Crystal, Space group, Case, Functional, Median mean free path of heat carriers [nm], v_median of heat-carrying phonons [km s⁻¹], κ-weighted median phonon relaxation time [ps]
monoclinic In1 Ir1 Se3, C2/m, at 600 K, DFT (r2SCAN), 59, 2.1, 26
trigonal Ag1 Cr1 F6 Mg1, P-31c, at 600 K, r²SCAN+U, 2.8, 1.9, 1.6